Simulation summary

B3 BeS | the Bethe-Salpeter equation for an X-ray absorption spectrum (on r²SCAN's bands) | Bethe–Salpeter S 1s photoabsorption cross section at the lowest-energy peak 0.29 Mb